C₁₈H₁₅ClO₄ (P2₁, No. 4)
functional: r²SCAN+rVV10
mean atoms-in-molecules (AIM) charge on C: 0.21 e
mean atoms-in-molecules (AIM) charge on H: 0.08 e
mean atoms-in-molecules (AIM) charge on O: -1.18 e
mean atoms-in-molecules (AIM) charge on Cl: -0.24 e

Fr₂TlInCl₆ (Fm-3m, No. 225)
functional: r²SCAN+rVV10
mean atoms-in-molecules (AIM) charge on Fr: 0.90 e
mean atoms-in-molecules (AIM) charge on Tl: 0.76 e
mean atoms-in-molecules (AIM) charge on In: 1.73 e
mean atoms-in-molecules (AIM) charge on Cl: -0.72 e

Cs₂PdSb₂ (Cmcm, No. 63)
functional: r²SCAN+rVV10
mean atoms-in-molecules (AIM) charge on Cs: 0.72 e
mean atoms-in-molecules (AIM) charge on Pd: -0.51 e
mean atoms-in-molecules (AIM) charge on Sb: -0.46 e

Ca₃Mg₁₂Rh₄ (P6₃/mmc, No. 194)
functional: r²SCAN
mean atoms-in-molecules (AIM) charge on Ca: 1.30 e
mean atoms-in-molecules (AIM) charge on Mg: 1.22 e
mean atoms-in-molecules (AIM) charge on Rh: -4.62 e

BaMg₄Ge₃ (P4/mmm, No. 123)
functional: r²SCAN
mean atoms-in-molecules (AIM) charge on Ba: 1.21 e
mean atoms-in-molecules (AIM) charge on Mg: 1.51 e
mean atoms-in-molecules (AIM) charge on Ge: -2.42 e

wurtzite MgTe
functional: r²SCAN+rVV10
mean atoms-in-molecules (AIM) charge on Mg: 1.61 e
mean atoms-in-molecules (AIM) charge on Te: -1.61 e

C15H12FN3O (P21)
functional: r²SCAN+rVV10
mean atoms-in-molecules (AIM) charge on C: 0.17 e
mean atoms-in-molecules (AIM) charge on H: 0.09 e
mean atoms-in-molecules (AIM) charge on O: -1.19 e
mean atoms-in-molecules (AIM) charge on N: -0.55 e
mean atoms-in-molecules (AIM) charge on F: -0.69 e

Ta₂Ru₃Ge (P4/mmm, No. 123)
functional: r²SCAN
mean atoms-in-molecules (AIM) charge on Ta: 1.22 e
mean atoms-in-molecules (AIM) charge on Ru: -0.91 e
mean atoms-in-molecules (AIM) charge on Ge: 0.28 e

LiAgNpCl6 (P-31c)
functional: r²SCAN+U
mean atoms-in-molecules (AIM) charge on Li: 0.92 e
mean atoms-in-molecules (AIM) charge on Ag: 0.69 e
mean atoms-in-molecules (AIM) charge on Np: 2.35 e
mean atoms-in-molecules (AIM) charge on Cl: -0.66 e

Ca₂Pd₃AgAl₄ (P-4m2, No. 115)
functional: r²SCAN
mean atoms-in-molecules (AIM) charge on Ca: 1.43 e
mean atoms-in-molecules (AIM) charge on Pd: -2.39 e
mean atoms-in-molecules (AIM) charge on Ag: -1.35 e
mean atoms-in-molecules (AIM) charge on Al: 1.42 e

InTe (R3m, No. 160)
functional: r²SCAN+rVV10
mean atoms-in-molecules (AIM) charge on In: 0.57 e
mean atoms-in-molecules (AIM) charge on Te: -0.57 e

KCa(CO₃)F (P-6m2, No. 187)
functional: r²SCAN
mean atoms-in-molecules (AIM) charge on K: 0.88 e
mean atoms-in-molecules (AIM) charge on Ca: 1.65 e
mean atoms-in-molecules (AIM) charge on C: 2.34 e
mean atoms-in-molecules (AIM) charge on O: -1.34 e
mean atoms-in-molecules (AIM) charge on F: -0.85 e

Sr₂VO₃(PO₄) (Cm, No. 8)
functional: r²SCAN
mean atoms-in-molecules (AIM) charge on Sr: 1.69 e
mean atoms-in-molecules (AIM) charge on V: 2.28 e
mean atoms-in-molecules (AIM) charge on P: 3.87 e
mean atoms-in-molecules (AIM) charge on O: -1.36 e

double perovskite Cs₂AgAsBr₆
functional: r²SCAN+rVV10
mean atoms-in-molecules (AIM) charge on Cs: 0.86 e
mean atoms-in-molecules (AIM) charge on Ag: 0.56 e
mean atoms-in-molecules (AIM) charge on As: 1.01 e
mean atoms-in-molecules (AIM) charge on Br: -0.55 e

Rb₂GaPuCl₆ (P2₁/c, No. 14)
functional: r²SCAN+U
mean atoms-in-molecules (AIM) charge on Rb: 0.88 e
mean atoms-in-molecules (AIM) charge on Ga: 0.77 e
mean atoms-in-molecules (AIM) charge on Pu: 2.05 e
mean atoms-in-molecules (AIM) charge on Cl: -0.76 e

Ag₂Au₈Si (Imm2, No. 44)
functional: r²SCAN
mean atoms-in-molecules (AIM) charge on Ag: 0.29 e
mean atoms-in-molecules (AIM) charge on Au: -0.23 e
mean atoms-in-molecules (AIM) charge on Si: 1.24 e

C₁₀H₁₈O₆ (P2₁/c, No. 14)
functional: r²SCAN+rVV10
mean atoms-in-molecules (AIM) charge on C: 0.31 e
mean atoms-in-molecules (AIM) charge on H: 0.23 e
mean atoms-in-molecules (AIM) charge on O: -1.20 e

LiHg₂IO₆ (R-3, No. 148)
functional: r²SCAN
mean atoms-in-molecules (AIM) charge on Li: 0.92 e
mean atoms-in-molecules (AIM) charge on Hg: 1.15 e
mean atoms-in-molecules (AIM) charge on I: 3.58 e
mean atoms-in-molecules (AIM) charge on O: -1.13 e

Ni₅Pt₄Cu₄ (I4/m, No. 87)
functional: r²SCAN
mean atoms-in-molecules (AIM) charge on Ni: 0.27 e
mean atoms-in-molecules (AIM) charge on Pt: -0.57 e
mean atoms-in-molecules (AIM) charge on Cu: 0.22 e

Gd2Si2O7 (P41212)
functional: r²SCAN
mean atoms-in-molecules (AIM) charge on Gd: 2.22 e
mean atoms-in-molecules (AIM) charge on Si: 3.32 e
mean atoms-in-molecules (AIM) charge on O: -1.58 e

PdSe (P4₂/m, No. 84)
functional: r²SCAN
mean atoms-in-molecules (AIM) charge on Pd: 0.21 e
mean atoms-in-molecules (AIM) charge on Se: -0.21 e

NpI₄Cl (I4/m, No. 87)
functional: r²SCAN+rVV10
mean atoms-in-molecules (AIM) charge on Np: 1.96 e
mean atoms-in-molecules (AIM) charge on I: -0.33 e
mean atoms-in-molecules (AIM) charge on Cl: -0.66 e

CaLaCu₃ (Cmcm, No. 63)
functional: r²SCAN
mean atoms-in-molecules (AIM) charge on Ca: 1.28 e
mean atoms-in-molecules (AIM) charge on La: 1.43 e
mean atoms-in-molecules (AIM) charge on Cu: -0.91 e

CsNiPu2Se4 (Cmcm)
functional: r²SCAN+rVV10
mean atoms-in-molecules (AIM) charge on Cs: 0.77 e
mean atoms-in-molecules (AIM) charge on Ni: 0.38 e
mean atoms-in-molecules (AIM) charge on Pu: 1.68 e
mean atoms-in-molecules (AIM) charge on Se: -1.13 e